DFT-r2SCAN predicts that CsOsIrP2 [I-4m2] has a D(EF) of 0.22 per eV per atom. r²SCAN+U gives Zr9VO20 [P1] a C11 of 228 GPa, a C12 of 117 GPa, a C13 of 96.0 GPa, a C22 of 297 GPa, a C23 of 119 GPa and a C33 of 283 GPa. r²SCAN with HSE06's shift predicts that Hf0.42Al0.4Zr0.18O1.8 glass (remark: a learned potential made the glass) has a theoretical E_Tauc of 5.451 eV and a RI at 633 nm of 1.974. r²SCAN+U predicts that ErCu(TeO3)2Br [P21/c] has a 5d-projected electron count per Er site in the occupied bands of 1.1, a normalized first moment of the occupied Er 5d projected density of states about the VBM of -3.75 eV, a 3d-projected electron count per Cu site in the occupied bands of 9.2, a normalized first moment of the occupied Cu 3d projected density of states about the VBM of -3.65 eV, a 5s-projected electron count per Te site in the occupied bands of 1.4 and a normalized first moment of the occupied Te 5s projected density of states about the VBM of -8.58 eV.